Calculated properties

With r²SCAN+U, we obtain for Zn7FeScO10 (Pm) a volume of the conventional unit cell of 446.1 Å³ and a number of formula units Z of 2.
Calculations on tetragonal AgGaS2 with HSE06 hybrid DFT yield a unit cell volume (Z = 4) of 348.3 Å³ and a volume per atom of 21.77 Å³.
Calculations on Cd2Zn3S2Se3 (Imm2) with Stillinger-Weber (force field) yield a unit cell volume of 468.2 Å³, a number of formula units Z of 2 and a volume per atom of 23.41 Å³.
Calculations on SrZrN2 (R-3m) with r2SCAN meta-GGA yield a cell volume V (hexagonal axes, 12 atoms) of 174.8 Å³ and a volume per atom of 14.57 Å³.
Calculations on Ag2CdIn2Sn (Fmm2) with r²SCAN+rVV10 yield a unit cell volume (Z = 4) of 522.5 Å³ and a volume per atom of 21.77 Å³.
With r²SCAN+U, we obtain for CeV3(BO3)4 (R32) a cell volume (hexagonal axes) of 615.6 Å³, a number of formula units Z of 3 and a volume per atom of 10.26 Å³.
With DFT (PBEsol), we obtain for L10 PdZn a cell volume (2 atoms) of 27.47 Å³.
Calculations on Pb3BiV3O12 (Cc) with optB86b-vdW yield a unit cell volume of 1250 Å³, a number of formula units Z of 4 and a volume per atom of 16.45 Å³.
Calculations on Sc3Mn2Ge3 (Cmcm) with DFT (PBE) yield a cell volume V of 564.5 Å³ and a number of atoms in the cell of 32.
With DFT (PBEsol), we obtain for ScAu4 (C2/m) a cell volume V of 172.2 Å³, a number of formula units Z of 2 and a volume per atom of 17.22 Å³.
Calculations on SrCoAlO6 (P-31c) with r2SCAN meta-GGA yield a unit-cell volume of 226.1 Å³, a number of atoms in the cell of 18 and a volume per atom of 12.56 Å³.
With rev-vdW-DF2, we obtain for Ta2N2PI (Pc) a volume of the conventional unit cell of 240.4 Å³ and a number of atoms in the cell of 12.
Calculations on MnTaO3F3 (R3) with r²SCAN+U yield a cell volume V (hexagonal axes, 24 atoms) of 298.3 Å³ and a volume per atom of 12.43 Å³.
With r2SCAN meta-GGA, we obtain for Na2CuTlF6 (Fm-3m) a unit cell volume (Z = 4) of 619.9 Å³ and a volume per atom of 15.50 Å³.
Calculations on ordered LaAgSb0.5P0.5 (P-6m2) with r2SCAN meta-GGA yield a volume of the unit cell (6 atoms) of 149.2 Å³ and a volume per atom of 24.87 Å³.
Calculations on V2F7 (P2/c) with r²SCAN+D4 yield a cell volume of 474.5 Å³ and a number of formula units Z of 4.
Calculations on La3ScO6 (R-3) with HSE06 hybrid DFT yield a unit-cell volume (hexagonal axes) of 984.6 Å³ and a number of formula units Z of 6.
Calculations on LuTiO3Cl (C2/m) with DFT (PBE) yield a cell volume V of 352.6 Å³ and a number of atoms in the cell of 24.
With r2SCAN meta-GGA, we obtain for Ti6SiAs2 (P-62m) a unit-cell volume (Z = 1) of 142.9 Å³ and a volume per atom of 15.88 Å³.
With vdW-DF2, we obtain for CsBa2SnS4Cl (P21/c) a cell volume V (36 atoms) of 1209 Å³.
With PET-OMat-S+D3(BJ) (machine-learned potential), we obtain for ZnCr2O4 (I41/amd) (remark: doubtful) a cell volume V (28 atoms) of 299.7 Å³ and a volume per atom of 10.71 Å³.
With r²SCAN+rVV10, we obtain for NaB2F7 (P21) a volume of the conventional unit cell (Z = 2) of 264.2 Å³.
Calculations on ordered AlP0.5As0.5 (P3m1) with DFT (PBE) yield a cell volume V of 88.83 Å³, a number of atoms in the cell of 4 and a volume per atom of 22.21 Å³.
Calculations on alpha-Si3N4 (P31c) with GFN1-xTB (tight binding) yield a cell volume V (Z = 4) of 320.1 Å³.